Simulation summary

When electrons as charge carriers in ordered Hf0.5Ti0.5O2 [No. 88] is calculated with r²SCAN + spin-orbit coupling, the Seebeck coefficient at 900 K (doping 1e+18 per cm³) is -849 μV/K, the Seebeck coefficient at 900 K (doping 1e+19 per cm³) is -650 μV/K, the Seebeck coefficient at 900 K (doping 1e+20 per cm³) is -452 μV/K and the Seebeck coefficient at 900 K (doping 1e+21 per cm³) is -254 μV/K.

We ran HSE06 on K2Ba3Ta2W2O15 [No. 164] and found that its computed least direct gap is 4.19 eV.

When Zr2NiBi [No. 11] is calculated with r²SCAN, the electrons per atom (filled shells, Bi 6p) is 3.7 and the band centre from the Fermi level (filled shells, Bi 6p) is -3.47 eV.

When a hexagonal Ti3Al(10-10)/cubic CaO(100) junction is calculated with r²SCAN+rVV10 (remark: this method failed a lab check: work of separation), the work of separation is 1.44 J/m².

We ran r²SCAN shifted to the HSE06 gap on Pr3BiO6 [No. 148] (remark: 4f levels left out) and found that its onset of direct absorption at 1 per μm is 3.87 eV, its computed onset above band gap is 0.09 eV, its onset of direct absorption at 10 per μm is 4.36 eV, its direct absorption at 589 nm is 0.00 per μm and its efficiency of an ideal solar cell 0.5 μm thick by direct absorption is 0.1 %.

When Sr2PtCuP2 [No. 187] is calculated with r²SCAN, the mean Bader charge (Sr) is 1.43 e, the mean Bader charge (Pt) is -0.88 e, the mean Bader charge (Cu) is -0.06 e and the mean Bader charge (P) is -0.96 e.

When ε-indium monoselenide [No. 187] is calculated with r²SCAN and r²SCAN+rVV10, the highest polar longitudinal frequency is 213 cm-1.

When melt-quenched amorphous Si–Al–O–N (24.2 at.% Si, 16.8 at.% Al, 30.1 at.% O and 28.9 at.% N) is calculated with r²SCAN+rVV10 (remark: a learned potential made the glass), the density is 2.92 g/cm³.

We ran r²SCAN + spin-orbit coupling on Mg3MnS4 [No. 215] and found that its magnetic anisotropy constant is 0.025 MJ/m³ and its magnetic anisotropy energy is 0.028 meV per magnetic atom.

When a dilute Mn solute in CoPd [Cmcm] is calculated with r²SCAN (remark: it replaces Co), the heat of solution at saturation is 0.55 eV, the change of volume is 3.5 Å³ per solute atom and the solute moment is 3.8 μB.

We ran HSE06 on K4ZrS4 [No. 2] and found that its computed band gap is 4.13 eV.

When RbCaYCl6 [No. 163] is calculated with HSE06, the computed band gap is 6.86 eV.

We ran r²SCAN on a neutral phosphorus vacancy defect in KSb(PO4)2 [No. 148] (P-rich) and found that its unrelaxed formation energy is 15.76 eV and its change of net moment is 1 μB.

We ran G0W0+BSE on Al3VO7 [No. 160] and found that its binding energy of the lowest direct exciton is 1.987 eV, its energy of the lowest bright exciton is 4.740 eV and its refractive index at 589 nm with excitons is 1.836.

When HgVF6 [No. 148] is calculated with HSE06, the computed least direct gap is 3.23 eV and the computed band gap with spin-orbit coupling is 3.19 eV.

We ran r²SCAN on Y2Cu3 [No. 63] and found that its nearest neighbours (Cu–Cu) is 2.39 Å and its nearest neighbours (Y–Cu) is 2.85 Å.

We ran GGA-PBEsol on CsTl2I3 [P-3m1] (on the lattice of CsK2I3) and found that its lowest optical phonon at the zone centre (negative if imaginary) is 26.49 cm⁻¹.

When Sc2PtZn [P4/mmm] is calculated with r²SCAN, the field gradient Vzz (Sc) is 1.89 ×10²¹ V/m², the field gradient's asymmetry (Sc) is 0.63, the quadrupole coupling size (Sc) is 10.1 MHz, the highest NQR line (Sc) is 2.07 MHz, the field gradient Vzz (Zn) is -2.34 ×10²¹ V/m² and the field gradient's asymmetry (Zn) is 0.00.

When Rb2AuBr2Cl2 [No. 2] is calculated with r²SCAN+rVV10, the sizes of spin moments (with spin-orbit coupling, Au) is 0.38 μB.

When WMo2O8 [No. 164] (under biaxial strain of +1% in the (001) plane) is calculated with PBEsol+DMFT, the largest lasting moment of a d shell in the paramagnet is 0.112 μB, the largest instantaneous moment of a d shell is 1.593 μB and the mass enhancement of the quasiparticles is 1.072.

When the cubic CaF2(111)/orthorhombic RbO(011) heterojunction is calculated with r²SCAN+rVV10 with HSE06 band edges, the valence offset (film less substrate) is -6.68 eV and the conduction offset (film less substrate) is -0.689 eV.

We ran GGA-PBEsol on Sc2InS [No. 166] ([1-100] axis strained uniaxially by +1.5%) and found that its computed band gap is 0.00 eV.

We ran r²SCAN on Sr2ScTeO6 [No. 148] and found that its quadrupole coupling size (Sc) is 4.52 MHz, its highest NQR line (Sc) is 0.968 MHz, its field gradient Vzz (Te) is 0.09 ×10²¹ V/m², its field gradient's asymmetry (Te) is 0.00, its field gradient Vzz (O) is 7.91 ×10²¹ V/m² and its field gradient's asymmetry (O) is 0.16.

We ran r²SCAN+U+rVV10 on MgVCl4 [No. 10] and found that its mean spins with what they induce (V) is 3 μB.

When Rb5KI6 [C2/m] is calculated with r²SCAN shifted to the HSE06 gap + spin-orbit coupling, the refractive index at long wavelengths is 1.70, the electronic permittivity is 2.90, the refractive index at 589 nm is 1.74, the birefringence at long wavelengths is 0.000, the birefringence at 589 nm is 0.000 and the Abbe number is 26.

When tin(II) phosphate [No. 15] is calculated with r²SCAN shifted to the HSE06 gap, the onset of direct absorption at 1 per μm is 4.29 eV, the computed onset above band gap is 0.90 eV, the onset of direct absorption at 10 per μm is 4.86 eV, the direct absorption at 589 nm is 0.00 per μm and the efficiency of an ideal solar cell 0.5 μm thick by direct absorption is 0.0 %.

We ran r²SCAN on a neutral O vacancy in (VO)2(SeO3)3 [P21/c] (site 4e at 0.45 0.17 0.07, O-rich) and found that its unrelaxed formation energy is 2.41 eV and its change of net moment is 0.0 μB.

When a hexagonal CdS(10-10)/orthorhombic BaTiO3(100) junction is calculated with r²SCAN+rVV10, the work of separation is 0.73 J/m², the shortest distance across is 2.21 Å and the interface dipole is 0.85 eV.

We ran r²SCAN on the (10-1) La3AlCrS7 surface [No. 4] (outermost layer S, subsurface S and La) and found that its moment within spheres of topmost atoms (Cr) is 3.23 μB.

We ran r²SCAN on potassium lanthanum sulfide [No. 166] ([1-100] axis strained uniaxially by +3%) (remark: without LO-TO splitting) and found that its top optical phonon is 239 cm-1.

When Zr4CSb2P [No. 164] is calculated with r²SCAN, the field gradient's asymmetry (P) is 0.00.

When the (100) orthorhombic manganese phosphide surface [No. 62] (outermost layer P, subsurface Mn) is calculated with r²SCAN, the work function is 5.02 eV.